First-principles data

The (0 0 1) facet of GaRh2Nb2Sb (space group I-42d) (outermost layer 2 Rh, subsurface Nb2GaSb, from the bulk band edges) was studied in DFT-HSE06, where its surface electron affinity equals 3.83 eV.

Bi2OSF2 (space group Pmc21) was studied in r2SCAN+rVV10, where its a-axis hole effective mass equals 0.85 m₀, its hole effective mass along [010] equals 2.5 m₀ and its hole effective mass along [001] equals 3.8 m₀.

Pd2MgSi (space group Cmcm) was studied in DFT-r2SCAN, where its shear modulus μ equals 50.4 GPa, its Young's modulus equals 133 GPa, its Poisson's ratio ν equals 0.32, its crystallographic density D_x equals 7.21 g/cc, its modulus of hydrostatic compression equals 115 GPa and its A_U equals 1.7.

C17H16O3 (space group P-1) was studied in r2SCAN+rVV10, where its closest C–H contact distance equals 1.08 Å, its closest C–O contact distance equals 1.24 Å and its shortest C–C distance equals 1.35 Å.

Within r2SCAN+rVV10, Y4TeSe5 (space group C2/m) is found to have a stiffness coefficient c44 of 33.5 GPa, a stiffness coefficient c55 of 17.0 GPa, a stiffness coefficient c66 of 23.5 GPa, a stiffness coefficient c15 of -2.2 GPa, a stiffness coefficient c25 of -5.7 GPa and a stiffness coefficient c35 of -11.9 GPa.

Within DFT-r2SCAN, In8MgCa2 (space group P4/mmm) is found to have a 450 nm reflectance of 78 %, a 550 nm reflectance of 79 %, a 633 nm reflectance of 81 % and a 650 nm reflectance of 82 %.

Within r2SCAN+rVV10, SnZn26Te27 (space group P3m1) is found to have a crystallographic density D_x of 5.68 g/cc, a ΔE vs. competing phases of 28 meV atom⁻¹ and a cohesive energy (E_coh) of 2.60 eV/atom.

Within optB86b-vdW, the (10-11) facet of AlB2-type magnesium diboride (12.7 Å thick layer) is found to have a DOS within ~0.2 eV of E_F of 0.249 states/eV per atom.

TiSi3C4 (space group Pmm2) was studied in PET-MAD-S 1.6 (machine-learned potential), where its formation energy equals -0.26 eV/atom.

Within DFT-r2SCAN, ScNbCo2Sb2 (space group Pmn21) is found to have an electron Fröhlich parameter α_e of 0.466, a polaron binding energy for electrons of 17 meV, a m*_pol (electron) of 1.6 m₀, a Fröhlich coupling constant α for holes of 0.470, a polaronic binding energy of a hole of 17 meV and a hole polaron effective mass of 1.3 m₀.

Within DFT-r2SCAN, Nb2RuPd6 (space group C2/m) is found to have an unscreened plasma energy of the conduction electrons of 3.47 eV, a lowest unscreened intraband plasma energy over electric-field directions of 3.21 eV, a lowest volume plasmon energy E_p of 9.50 eV, a solar absorptance of an opaque sample of 36 %, a T_lum (film thickness 10 nm) of 13 % and a hyperbolic bandwidth of 0.00 eV.

Electron carriers in BiAsSe3 (space group R3m) was studied in r2SCAN + SOC (remark: The undoped crystal's own electrons and holes change the coefficient by 10 μV/K or more up to 10¹⁸ per cm³ at 600 K and up to 10¹⁹ at 900 K, and the second set's often at heavier doping and lower temperature too. Those values hang on the gap, and on giving electrons and holes the same relaxation time. r2SCAN usually makes a gap too narrow. HSE06 gives these bands a gap of 0.46 eV), where its (PF/τ)_max (600 K, abs(S) ≥ 100 μV/K) equals 12 ×10¹⁰ W/(m K² s) and its (PF/τ)_max (900 K, abs(S) ≥ 100 μV/K) equals 37 ×10¹⁰ W/(m K² s).

Al2Pt4La3 (space group C2/m) was studied in DFT-r2SCAN, where its Fermi-level density of states g(E_F) in the presence of SOC equals 0.69 per eV per atom and its E_coh with spin-orbit coupling equals 5.53 eV/atom.

Within DFT-r2SCAN, Pt3HfSc2Ge3 (space group Amm2) is found to have an interband part of Im ε(ω) at a photon energy of 3 eV of 13 and an interband part of Im ε(ω) at a photon energy of 5 eV of 12.

Within r2SCAN+rVV10 and r2SCAN, formicaite (calcium diformate) (remark: signs depend on the cell's orientation) is found to have a piezoelectric charge constant (d14) of -4.4 pC/N.

InCa2 (space group P6_3/mmc) was studied in DFT-r2SCAN, where its Fermi-level density of states equals 1.16 per eV per atom.